Simulation summary

compound  symmetry  theory  result
Nb5Cu  Cmmm  PET-MAD-S 1.6 (machine-learned potential)  compression modulus 143 GPa
Ba<sub>4</sub>CaAl<sub>5</sub>Sn  P-6m2  DFT (r2SCAN)  average Ba Bader charge 1.06 e; average Ca Bader charge 1.33 e; average Al Bader charge -0.66 e; average Sn Bader charge -2.27 e